Simulation summary

When NbIrCu4 (F-43m) is calculated with r²SCAN (remark: doubtful), the electron-phonon coupling constant λ is 0.095 and the electrons' mean free path at 300 K is 17.44 nm.

In experiments on unstrained Ti (P63/mmc), the electron–phonon coupling constant is 0.38 (by McMillan's formula, from Tc and Debye temperature, mu* = 0.13). When alpha-titanium (-2.4% strain applied along the [1-100] axis) is calculated with r²SCAN, the electron-phonon coupling constant λ is 0.615 and the electrons' mean free path at 300 K is 2.713 nm.

Experiment gives unstrained Ag (Fm-3m) an electron–phonon coupling constant of 0.11 (tunnelling). When Ag (Fm-3m) (+1% uniaxial strain along [110]) is calculated with PBEsol, the electron-phonon coupling constant λ is 0.125 and the electrons' mean free path at 300 K is 52.43 nm.

We ran r²SCAN on monoclinic ZrNbTi2Si4 (#6) and found that its electron-phonon coupling constant λ is 0.365 and its electrons' mean free path at 300 K is 5.949 nm.